Computed values

## In4SnS4 (Pa-3), on the lattice of In4SnSe4
HSEsol results
electron effective mass: 0.16 mₑ

## HfSe2Br2 (No. 2)
HLE17 results
remark: doubtful
electron effective mass: 2.54 mₑ

## LiBaCeO3 (Cmcm)
r2SCAN+U results
electron effective mass: 0.62 mₑ

## lithium yttrium platinum silicide (LiYPtSi) (No. 216)
DFT-r2SCAN results
electron effective mass: 0.47 mₑ

## Ba2PO4I (No. 14)
DFT-r2SCAN results
electron effective mass: 0.52 mₑ

## sodium zirconium chloride (Na2ZrCl6) (No. 148)
r2SCAN+rVV10 results
electron effective mass: 6.70 mₑ

## lanthanum gold oxide (LaAuO2) (No. 58), biaxial ε∥ = +1.5%, (010) plane
DFT-HSE06 results
electron effective mass: 0.39 mₑ

## CoLaSeO6 (No. 149)
r2SCAN+U results
electron effective mass: 1.80 mₑ

## alpha-V2O5 (Pmmn), +4.5% shear strain between [001] and [010]
MS-PBEl results
electron effective mass: 2.82 mₑ

## Ca-Hf-Ir-Al compound CaHfIrAl (No. 216)
DFT-PBEsol results
electron effective mass: 0.86 mₑ

## sodium zinc titanium oxide (Na2ZnTi3O8) (No. 160)
DFT-r2SCAN results
electron effective mass: 2.10 mₑ

## PtPS (No. 60)
r2SCAN+rVV10 results
electron effective mass: 1.10 mₑ

## potassium lead yttrium bromide (KPbYBr6) (No. 163)
r2SCAN+rVV10 results
electron effective mass: 7.10 mₑ

## tin sulfide (SnS2) (No. 227), pressurized to 1 GPa
DFT-PBEsol results
electron effective mass: 0.38 mₑ

## lithium praseodymium oxide (LiPrO2) (No. 14)
DFT-r2SCAN results
electron effective mass: 1.40 mₑ

## CrPS3Te (C2/m), sheet, 2 layers
r2SCAN+rVV10 results
electron effective mass: 0.42 mₑ

## potassium aluminum sulfide (KAlS2) (No. 15)
DFT-PBEsol results
electron effective mass: 0.33 mₑ

## SbCl2F5 (No. 2)
r2SCAN+rVV10 results
electron effective mass: 1.50 mₑ

## calcium chromium oxide (Ca3Cr2O7) (No. 36)
r2SCAN+U results
electron effective mass: 18.00 mₑ

## NiCs2P2S6 (No. 14)
r2SCAN+rVV10 results
electron effective mass: 37.00 mₑ

## YNaAs2O7 (No. 5)
DFT-r2SCAN results
electron effective mass: 0.53 mₑ

## calcium magnesium selenide (CaMg2Se3) (No. 71)
DFT-r2SCAN results
electron effective mass: 0.48 mₑ

## TiTl2Br2Cl4 (No. 12)
r2SCAN+rVV10 results
electron effective mass: 2.20 mₑ

## C3H12AlN (R3m), at 3 GPa
r2SCAN+D3(BJ)-ATM results
remark: doubtful
electron effective mass: 1.83 mₑ

## C10H10F6ClN2P (C2/m)
r2SCAN+D3(BJ) results
remark: doubtful
electron effective mass: 3.47 mₑ

## HgGePAs (No. 24)
DFT-HSE06 results
remark: doubtful: the gap is so narrow that the bands may be inverted
electron effective mass: 0.02 mₑ

## Zr-Pt-Al-Bi compound Zr2Pt2AlBi (No. 122)
DFT-r2SCAN results
electron effective mass: 0.85 mₑ

## RbKAsOF5 (No. 44)
DFT-PBEsol results
electron effective mass: 0.83 mₑ

## magnesium zinc iodide (Mg2ZnI6) (No. 12)
rVV10 results
electron effective mass: 0.76 mₑ

## ZnS2O7 (No. 2)
DFT-r2SCAN results
electron effective mass: 0.57 mₑ

## yttrium niobium oxide (Y3NbO7) (No. 20)
DFT-r2SCAN results
electron effective mass: 1.60 mₑ

## C5H7N5O6 (No. 2)
r2SCAN+rVV10 results
electron effective mass: 1.80 mₑ